Simulation summary

Sr8Cu3In4N5 (Immm) by r²SCAN+rVV10 → unit cell volume 882.8 Å³, number of formula units Z 2